Simulation summary

With r2SCAN+U, we obtain for ZnCoP2O7 (space group P-1) a bulk elastic modulus of 80 GPa.
With r²SCAN, we obtain for CaPdAl3 (space group I4mm) a density of electronic states at εF of 0.39 per eV per atom.